Computed values

Crystal; Space group; Case; Method; Result
niobium chromium gallium carbide (Nb12CrGa5C6); Amm2, #38; -; r2SCAN+DMFT at 600 K with a fixed double counting; magnetic-ion PDOS normalized to the total DOS at the poorer DMFT gap edge (0 when the gap is absent or determined by a wide band) 0.00 %
gadolinium cobalt germanide (Gd3Co2Ge4); C2/m, #12; -; PBEsol+DMFT at 600 K with a fixed double counting; magnetic-ion PDOS normalized to the total DOS at the poorer DMFT gap edge (0 when the gap is absent or determined by a wide band) 0.00 %
CoNi6; P-6m2; double counting: fixed, bands: r2scan, kelvin: 600; r2SCAN+DMFT at 600 K with a fixed double counting; "magnetic-ion PDOS normalized to the total DOS at the poorer DMFT gap edge (0 when the gap is absent or determined by a wide band) 0.00 %; mean long-time local moment on cobalt in dynamical mean-field theory 1.46 μ_B"
manganese tantalum niobium sulfide (MnTa7Nb8S8); P4mm, #99; double counting: fixed, bands: pbesol, kelvin: 600; PBEsol+DMFT at 600 K with a fixed double counting; magnetic-ion PDOS normalized to the total DOS at the poorer DMFT gap edge (0 when the gap is absent or determined by a wide band) 0.00 %
2H-CrS2; P63/mmc, #194; j: 1.0, double counting: following, bands: pbesol, kelvin: 600; PBEsol+DMFT at 600 K with J = 1 eV; magnetic-ion PDOS normalized to the total DOS at the poorer DMFT gap edge (0 when the gap is absent or determined by a wide band) 0.00 %
L21 Co2GeTi; -; -; PBEsol+DMFT at 600 K with a fixed double counting; magnetic-ion PDOS normalized to the total DOS at the poorer DMFT gap edge (0 when the gap is absent or determined by a wide band) 0.00 %
palladium boride (Pd3B); Pnma, #62; -; r2SCAN+DMFT at 600 K with a fixed double counting; magnetic-ion PDOS normalized to the total DOS at the poorer DMFT gap edge (0 when the gap is absent or determined by a wide band) 0.00 %
intermetallic Fe3Co2; R-3m, #166; -; PBEsol+DMFT at 600 K with a fixed double counting; "magnetic-ion PDOS normalized to the total DOS at the poorer DMFT gap edge (0 when the gap is absent or determined by a wide band) 0.00 %; mean long-time local moment on iron in dynamical mean-field theory 2.17 μ_B"
intermetallic HfTi2MnCo8; R3m, #160; -; r2SCAN+DMFT at 600 K with a fixed double counting; magnetic-ion PDOS normalized to the total DOS at the poorer DMFT gap edge (0 when the gap is absent or determined by a wide band) 0.00 %
lanthanum niobium oxide (LaNbO3); Pnma, #62; double counting: following, bands: r2scan, kelvin: 600; r2SCAN+DMFT at 600 K; magnetic-ion PDOS normalized to the total DOS at the poorer DMFT gap edge (0 when the gap is absent or determined by a wide band) 0.00 %
TaMn3; P3m1; -; PBEsol+DMFT at 600 K with a fixed double counting; "magnetic-ion PDOS normalized to the total DOS at the poorer DMFT gap edge (0 when the gap is absent or determined by a wide band) 0.00 %; mean long-time local moment on manganese in dynamical mean-field theory 1.26 μ_B"
vanadium iron gallium silicide (V4Fe8Ga3Si); Pm-3m, #221; double counting: fixed, bands: pbesol, kelvin: 600; PBEsol+DMFT at 600 K with a fixed double counting; "magnetic-ion PDOS normalized to the total DOS at the poorer DMFT gap edge (0 when the gap is absent or determined by a wide band) 0.00 %; mean long-time local moment on iron in dynamical mean-field theory 0.33 μ_B"
Heusler Co2FeGe; Fm-3m, #225; -; PBEsol+DMFT at 600 K with a fixed double counting; magnetic-ion PDOS normalized to the total DOS at the poorer DMFT gap edge (0 when the gap is absent or determined by a wide band) 0.00 %
B2Fe6Si; Immm, #71; -; PBEsol+DMFT at 600 K with a fixed double counting; magnetic-ion PDOS normalized to the total DOS at the poorer DMFT gap edge (0 when the gap is absent or determined by a wide band) 0.00 %
intermetallic TiMo6Co; R-3m, #166; double counting: fixed, kelvin: 600; PBEsol+DMFT at 600 K with a fixed double counting; magnetic-ion PDOS normalized to the total DOS at the poorer DMFT gap edge (0 when the gap is absent or determined by a wide band) 0.00 %
intermetallic FeGa6Sn2; Amm2, #38; -; r2SCAN+DMFT at 600 K with a fixed double counting; "magnetic-ion PDOS normalized to the total DOS at the poorer DMFT gap edge (0 when the gap is absent or determined by a wide band) 0.00 %; mean long-time local moment on iron in dynamical mean-field theory 0.49 μ_B"